At the GGA-PBEsol level, Sc₂In₂GaN₅ [R3m, rhombohedral] shows a cell volume (hexagonal axes) of 340.6 Å³ and a number of formula units Z of 3.

According to AM05, ordered CuS₀.₅Se₀.₅ [P6̄m2, hexagonal] has a cell volume (4 atoms) of 62.50 Å³ and a volume per atom of 15.63 Å³.

According to r²SCAN, MgIrZnSi [P3̄m1, trigonal] has a cell volume of 124.6 Å³ and a number of formula units Z of 2.

According to HSE, ordered Cr₃Sn₀.₇₅Si₀.₂₅ [Fm3̄, cubic] has a cell volume (64 atoms) of 809.9 Å³.

At the GGA-PBEsol level, Mg₃CdN₂I₂ [Cmm2, orthorhombic] shows a cell volume of 352.5 Å³ and a number of formula units Z of 2.

According to r²SCAN, Mg₂Zn₂SSe₃ [Pmm2, orthorhombic] has a cell volume of 188.8 Å³ and a number of formula units Z of 1.

At the r2SCAN+D3(BJ)-ATM level, CaCuAsF [P4/nmm] shows a cell volume of 128.8 Å³ and a number of atoms in the cell of 8.

According to r²SCAN, Ru₃RhAu₄ [C222, orthorhombic] has a cell volume of 245.8 Å³ and a number of atoms in the cell of 16.